Computed values

| Crystal | Symmetry | experiment | Method | Result |
|---|---|---|---|---|
| MgAl10O16 | R3m | - | r2SCAN | mean linear thermal expansivity at 100 K 0.8 ppm/K; mean linear thermal expansivity at 200 K 3.2 ppm/K; mean linear thermal expansivity at 300 K 5.0 ppm/K; mean linear thermal expansivity at 400 K 6.1 ppm/K; mean linear thermal expansivity at 500 K 6.7 ppm/K; mean linear thermal expansivity at 700 K 7.4 ppm/K |
| In2TiO5 (indium titanate) | No. 62 | - | r2SCAN | mean linear thermal expansivity at 100 K 2.2 ppm/K; mean linear thermal expansivity at 200 K 5.0 ppm/K; mean linear thermal expansivity at 300 K 6.5 ppm/K; mean linear thermal expansivity at 400 K 7.2 ppm/K; mean linear thermal expansivity at 500 K 7.6 ppm/K; mean linear thermal expansivity at 700 K 8.0 ppm/K |
| Ag (silver) | - | linear thermal expansion coefficient = 19 10⁻⁶/K (>99% pure) | r2SCAN | mean linear thermal expansivity at 100 K 16.9 ppm/K; mean linear thermal expansivity at 200 K 19.7 ppm/K; mean linear thermal expansivity at 300 K 20.0 ppm/K; mean linear thermal expansivity at 400 K 20.0 ppm/K; mean linear thermal expansivity at 500 K 21.0 ppm/K; mean linear thermal expansivity at 700 K 21.0 ppm/K |
| Cu4O3 | No. 141 | - | r2SCAN | mean linear thermal expansivity at 1000 K 6.7 ppm/K; mean linear thermal expansivity at 1300 K 6.8 ppm/K |
| wurtzite beryllium oxide | - | linear thermal expansion coefficient = 9 10⁻⁶/K (wurtzite, ceramic) | r2SCAN | mean linear thermal expansivity at 100 K 0.2 ppm/K; mean linear thermal expansivity at 200 K 2.3 ppm/K; mean linear thermal expansivity at 300 K 4.8 ppm/K; mean linear thermal expansivity at 400 K 6.5 ppm/K; mean linear thermal expansivity at 500 K 7.6 ppm/K; mean linear thermal expansivity at 700 K 8.7 ppm/K |
| CaMnSi2O6 | No. 15 | - | r²SCAN+U | mean linear thermal expansivity at 100 K 4.5 ppm/K; mean linear thermal expansivity at 200 K 7.4 ppm/K; mean linear thermal expansivity at 300 K 8.7 ppm/K; mean linear thermal expansivity at 400 K 9.4 ppm/K; mean linear thermal expansivity at 500 K 9.8 ppm/K; mean linear thermal expansivity at 700 K 10.3 ppm/K |
| YCuSb2 | No. 129 | - | r2SCAN | mean linear thermal expansivity at 100 K 13.6 ppm/K; mean linear thermal expansivity at 200 K 16.0 ppm/K; mean linear thermal expansivity at 300 K 16.6 ppm/K; mean linear thermal expansivity at 400 K 16.8 ppm/K; mean linear thermal expansivity at 500 K 16.8 ppm/K; mean linear thermal expansivity at 700 K 16.9 ppm/K |
| β-MnNi | - | - | r2SCAN | mean linear thermal expansivity at 100 K 5.0 ppm/K; mean linear thermal expansivity at 200 K 8.4 ppm/K; mean linear thermal expansivity at 300 K 9.3 ppm/K; mean linear thermal expansivity at 400 K 9.6 ppm/K; mean linear thermal expansivity at 500 K 9.7 ppm/K; mean linear thermal expansivity at 700 K 9.8 ppm/K |
| PdP3 | Im-3 | - | r2SCAN | mean linear thermal expansivity at 100 K 4.0 ppm/K; mean linear thermal expansivity at 200 K 7.4 ppm/K; mean linear thermal expansivity at 300 K 8.6 ppm/K; mean linear thermal expansivity at 400 K 9.2 ppm/K; mean linear thermal expansivity at 500 K 9.5 ppm/K; mean linear thermal expansivity at 700 K 9.8 ppm/K |
| Zr2Si (dizirconium silicide) | No. 140 | - | r2SCAN | mean linear thermal expansivity at 100 K 3.8 ppm/K; mean linear thermal expansivity at 200 K 6.3 ppm/K; mean linear thermal expansivity at 300 K 7.1 ppm/K; mean linear thermal expansivity at 400 K 7.4 ppm/K; mean linear thermal expansivity at 500 K 7.6 ppm/K; mean linear thermal expansivity at 700 K 7.8 ppm/K |
| ordered ZnTe0.125Se0.875 | No. 216 | - | r2SCAN | mean linear thermal expansivity at 100 K 4.5 ppm/K; mean linear thermal expansivity at 200 K 7.5 ppm/K; mean linear thermal expansivity at 300 K 8.3 ppm/K; mean linear thermal expansivity at 400 K 8.6 ppm/K; mean linear thermal expansivity at 500 K 8.7 ppm/K; mean linear thermal expansivity at 700 K 8.9 ppm/K |
| MgZnSe2 | P-4m2 | - | r²SCAN+rVV10 | mean linear thermal expansivity at 100 K 2.0 ppm/K; mean linear thermal expansivity at 200 K 5.2 ppm/K; mean linear thermal expansivity at 300 K 6.2 ppm/K; mean linear thermal expansivity at 400 K 6.6 ppm/K; mean linear thermal expansivity at 500 K 6.8 ppm/K; mean linear thermal expansivity at 700 K 7.0 ppm/K |